Q: What does r2SCAN+U give for TiV2O4 in Imma?
A: The net moment per magnetic atom with spins free to turn is 0.00 μB.